β-tin germanium / rev-vdW-DF2 / frequency of the lowest Γ-point optical mode (negative values denote imaginary frequencies) 66.33 1/cm
Al1 Ga1 P2 [P4̄m2, No. 115] / PBEsol / frequency of the lowest Γ-point optical mode (negative values denote imaginary frequencies) 116.9 1/cm / average κL at 300 K 46.07 W/(m·K) / κ_lat ⊥ c at 300 K 49.09 W/(m·K) / κL,c(300 K) 40.03 W/(m·K) / mean κ_lat of the monoisotopic crystal at T = 300 K 47.16 W/(m·K)